Simulation summary

tetragonal MgPd$_{5}$In$_{4}$ (P4/mmm) was studied in r2SCAN, where its hull distance equals 25 meV atom⁻¹, its cohesive energy E$_{c}$ equals 3.78 eV per atom, its N(E$_{F}$) equals 0.33 per eV per atom, its bare Sommerfeld coefficient equals 7.8 mJ/(mol K²) and its ρ$_{calc}$ equals 9.85 g cm⁻³.
Within r2SCAN, tetragonal Sr$_{3}$Al$_{2}$O$_{6}$ (I4/mmm) is found to have a phonon entropy S$_{ph}$(50 K) of 9 J/(mol K), a phonon entropy S$_{ph}$(100 K) of 46 J/(mol K), a phonon entropy S$_{ph}$(200 K) of 134 J/(mol K), a phonon entropy S$_{ph}$(298 K) of 211 J/(mol K), a phonon entropy S$_{ph}$(600 K) of 378 J/(mol K) and a phonon entropy S$_{ph}$(1000 K) of 513 J/(mol K). Measurements on Sr3Al2O6 (Pa-3) find a standard entropy of 255.38 J/(mol K) (298 K).
SrTiTeO6 (P-31c) was studied in r2SCAN, harmonic, where its band-edge frequency ratio f$_{upper}$/f$_{lower}$ of the first phononic bandgap calculated with r2SCAN (1 if no gap exists) equals 1.1, its zero-point energy (r2SCAN) equals 70.6 meV atom⁻¹ and its harmonic vibrational entropy at 298 K from r2SCAN equals 171.9 J/(mol K).
Within r2SCAN+rVV10, melt-quenched amorphous Al$_{0.25}$Si$_{0.125}$O$_{0.625}$ (remark: a learned potential made the glass) is found to have a vibrational entropy at 300 K of 1.59 k_B per atom and a zero-point energy per atom of 96.1 meV atom⁻¹.
MgAlB14 (Imma) was studied in r2SCAN, where its hull distance equals 28 meV atom⁻¹, its cohesive energy E$_{c}$ equals 5.85 eV per atom, its N(E$_{F}$) equals 0.07 per eV per atom, its bare Sommerfeld coefficient equals 2.7 mJ/(mol K²) and its ρ$_{calc}$ equals 2.73 g cm⁻³. In the lab, MgAlB14 (Imma) shows a density of 2.64 g/cm³ (orthorhombic, polycrystal, water displacement).
orthorhombic Mn$_{3}$As (Cmcm) was studied in r2SCAN, where its C$_{v}$(50 K) equals 27.2 J/(mol K), its C$_{v}$(100 K) equals 64.8 J/(mol K), its C$_{v}$(200 K) equals 88.4 J/(mol K), its C$_{v}$(298 K) equals 94.4 J/(mol K), its C$_{v}$(600 K) equals 98.4 J/(mol K) and its C$_{v}$(1000 K) equals 99.2 J/(mol K).
monoclinic Sc$_{2}$Ta$_{3}$Ir$_{5}$ (P2$_{1}$/m) was studied in PET-MAD, harmonic, on a structure that the potential relaxed and DFT didn't, where its upper-to-lower edge frequency ratio of the lowest phonon band gap (machine-learning potential, 1 if no gap) equals 1, its E$_{ZP}$ (ML potential) equals 26.9 meV atom⁻¹ and its vibrational contribution to the entropy at T = 298 K (ML potential) equals 370 J/(mol K).
Within PBEsol+DMFT, tetragonal Hf$_{2}$Ni$_{2}$Ga (P4/mbm) is found to have an electronic heat capacity coefficient of 8.210 mJ/(mol K²).
Within r2SCAN, rhombohedral Hf (R-3m) is found to have a hull distance of 35 meV atom⁻¹, a cohesive energy E$_{c}$ of 6.33 eV per atom, a N(E$_{F}$) of 0.87 per eV per atom, a bare Sommerfeld coefficient of 2.06 mJ/(mol K²), a ρ$_{calc}$ of 13.21 g cm⁻³ and a formation energy with SOC of 0.034 eV per atom. When Hf (P63/mmc) is measured, the cohesive energy is 619 kJ/mol, or 6.42 eV per atom (atomisation enthalpy). When Hf (α, A3, P63/mmc) is measured, the Sommerfeld coefficient is 2.21 mJ/(mol K²). When Hf (α, P63/mmc) is measured, the density is 13.1 g/cm³ (300 K).
Within PBEsol+DMFT, NdNi₂Sb₂ (P4/nmm, tetragonal) is found to have an electronic heat capacity coefficient of 6.420 mJ/(mol K²).
Within r2SCAN, tetragonal Ca$_{2}$Pd$_{4}$AuSb$_{3}$ (P-4m2) is found to have a hull distance of 49 meV atom⁻¹, a cohesive energy E$_{c}$ of 3.88 eV per atom, a N(E$_{F}$) of 0.50 per eV per atom, a bare Sommerfeld coefficient of 11.7 mJ/(mol K²), a ρ$_{calc}$ of 8.14 g cm⁻³ and a formation energy with SOC of -0.711 eV per atom.
orthorhombic Zn$_{2}$SiO$_{5}$ (Imm2) was studied in r2SCAN, where its C$_{v}$(50 K) equals 26.4 J/(mol K), its C$_{v}$(100 K) equals 63.2 J/(mol K), its C$_{v}$(200 K) equals 111.2 J/(mol K), its C$_{v}$(298 K) equals 140.0 J/(mol K), its C$_{v}$(600 K) equals 177.6 J/(mol K) and its C$_{v}$(1000 K) equals 191.2 J/(mol K).
tetragonal SrLa$_{2}$Ag$_{2}$ (P4/mbm) was studied in r2SCAN, where its hull distance equals 69 meV atom⁻¹, its cohesive energy E$_{c}$ equals 3.23 eV per atom, its N(E$_{F}$) equals 1.28 per eV per atom, its bare Sommerfeld coefficient equals 15.05 mJ/(mol K²) and its ρ$_{calc}$ equals 6.10 g cm⁻³.
Within a learned potential, quasi-harmonic to first order, at constant pressure, without any electrons' part, on a structure that the potential relaxed and DFT didn't, cubic SiB$_{2}$S$_{3}$ (Im-3) is found to have a heat capacity at constant pressure at 300 K by a learned potential of 103.8 J/(mol K).
monoclinic TiCuGa$_{2}$ (C2/m) was studied in PBEsol+DMFT, where its electronic heat capacity coefficient equals 4.432 mJ/(mol K²).
cubic Ru$_{2}$MoGa (Fm-3m) was studied in r2SCAN, where its hull distance equals 63 meV atom⁻¹, its cohesive energy E$_{c}$ equals 5.44 eV per atom, its N(E$_{F}$) equals 0.54 per eV per atom, its bare Sommerfeld coefficient equals 5.12 mJ/(mol K²) and its ρ$_{calc}$ equals 10.79 g cm⁻³.
orthorhombic La$_{3}$Mg$_{2}$Zn$_{9}$ (Immm) was studied in r2SCAN, where its hull distance equals 4 meV atom⁻¹, its cohesive energy E$_{c}$ equals 2.38 eV per atom, its N(E$_{F}$) equals 0.60 per eV per atom, its bare Sommerfeld coefficient equals 19.6 mJ/(mol K²) and its ρ$_{calc}$ equals 6.16 g cm⁻³.
tetragonal Pt$_{4}$Ni (I4/m) was studied in PBEsol+DMFT, where its electronic heat capacity coefficient equals 26.445 mJ/(mol K²).
tetragonal Mg$_{2}$Zr$_{2}$PdPtIn$_{2}$ (P-4m2) was studied in PBEsol+DMFT, where its electronic heat capacity coefficient equals 6.616 mJ/(mol K²).
Within r2SCAN, hexagonal YRh$_{6}$Si$_{4}$ (P-6m2) is found to have a hull distance of 0.0 meV atom⁻¹, a cohesive energy E$_{c}$ of 6.09 eV per atom, a N(E$_{F}$) of 0.33 per eV per atom, a bare Sommerfeld coefficient of 8.5 mJ/(mol K²) and a ρ$_{calc}$ of 8.60 g cm⁻³.
Within r2SCAN, tetragonal CaPt$_{2}$GaGe (P4/nmm) is found to have a hull distance of 32 meV atom⁻¹, a cohesive energy E$_{c}$ of 4.90 eV per atom, a N(E$_{F}$) of 0.41 per eV per atom, a bare Sommerfeld coefficient of 4.80 mJ/(mol K²), a ρ$_{calc}$ of 10.18 g cm⁻³ and a formation energy with SOC of -0.851 eV per atom.
Within r2SCAN+U+rVV10, CoMn5O12 (C2/m) is found to have a C$_{v}$(50 K) of 22 J/(mol K), a C$_{v}$(100 K) of 74 J/(mol K), a C$_{v}$(200 K) of 209 J/(mol K), a C$_{v}$(298 K) of 304 J/(mol K), a C$_{v}$(600 K) of 403 J/(mol K) and a C$_{v}$(1000 K) of 432 J/(mol K).
Within r2SCAN, ZrNiRhPd (Pmmm) is found to have a hull distance of 27 meV atom⁻¹, a cohesive energy E$_{c}$ of 5.63 eV per atom, a N(E$_{F}$) of 0.65 per eV per atom, a bare Sommerfeld coefficient of 6.12 mJ/(mol K²) and a ρ$_{calc}$ of 10.12 g cm⁻³.
Within r2SCAN, rhombohedral BaHf$_{4}$(PO$_{4}$)$_{6}$ (R-3) is found to have a phonon entropy S$_{ph}$(50 K) of 63 J/(mol K), a phonon entropy S$_{ph}$(100 K) of 189 J/(mol K), a phonon entropy S$_{ph}$(200 K) of 434 J/(mol K), a phonon entropy S$_{ph}$(298 K) of 640 J/(mol K), a phonon entropy S$_{ph}$(600 K) of 1110 J/(mol K) and a phonon entropy S$_{ph}$(1000 K) of 1512 J/(mol K).
orthorhombic PdAuBi (Cmcm) was studied in r2SCAN, where its hull distance equals 50 meV atom⁻¹, its cohesive energy E$_{c}$ equals 3.42 eV per atom, its N(E$_{F}$) equals 0.30 per eV per atom, its bare Sommerfeld coefficient equals 2.10 mJ/(mol K²), its ρ$_{calc}$ equals 13.71 g cm⁻³ and its formation energy with SOC equals -0.100 eV per atom.
Within r2SCAN, rhombohedral Y$_{8}$P$_{3}$NS$_{4}$ (R-3m) is found to have a hull distance of 54 meV atom⁻¹, a cohesive energy E$_{c}$ of 5.82 eV per atom, a N(E$_{F}$) of 0.27 per eV per atom, a bare Sommerfeld coefficient of 10.2 mJ/(mol K²) and a ρ$_{calc}$ of 4.67 g cm⁻³.
Within PBEsol+DMFT, L12 CoPt$_{3}$ (biaxially strained by -1.5% in the (001) plane) is found to have an electronic heat capacity coefficient of 81.32 mJ/(mol K²).
orthorhombic SrPd$_{2}$AsP$_{3}$ (Imm2) was studied in PBEsol+DMFT, where its electronic heat capacity coefficient equals 2.884 mJ/(mol K²).
Within r2SCAN, cubic Zr$_{6}$Pd$_{16}$Al$_{7}$ (Fm-3m) is found to have a hull distance of 0.0 meV atom⁻¹, a cohesive energy E$_{c}$ of 5.18 eV per atom, a N(E$_{F}$) of 0.52 per eV per atom, a bare Sommerfeld coefficient of 35.4 mJ/(mol K²) and a ρ$_{calc}$ of 8.66 g cm⁻³.
monoclinic CeCoOSe$_{2}$ (C2/m) was studied in r2SCAN, where its hull distance equals 66 meV atom⁻¹, its cohesive energy E$_{c}$ equals 5.11 eV per atom, its N(E$_{F}$) equals 0.55 per eV per atom, its bare Sommerfeld coefficient equals 6.50 mJ/(mol K²) and its ρ$_{calc}$ equals 7.07 g cm⁻³.
Within r2SCAN, orthorhombic Mg$_{2}$Pd$_{3}$Al$_{5}$ (Cmc2$_{1}$) is found to have a hull distance of 74 meV atom⁻¹, a cohesive energy E$_{c}$ of 3.92 eV per atom, a N(E$_{F}$) of 0.30 per eV per atom, a bare Sommerfeld coefficient of 7.0 mJ/(mol K²) and a ρ$_{calc}$ of 5.09 g cm⁻³.
orthorhombic MgRuGa (Pmmm) was studied in r2SCAN, where its hull distance equals 43 meV atom⁻¹, its cohesive energy E$_{c}$ equals 3.87 eV per atom, its N(E$_{F}$) equals 0.35 per eV per atom, its bare Sommerfeld coefficient equals 2.49 mJ/(mol K²) and its ρ$_{calc}$ equals 5.93 g cm⁻³.